r²SCAN predicts that Cr23C6-type Al3Co20B6 has a volume of the conventional unit cell (Z = 4) of 1124 Å³.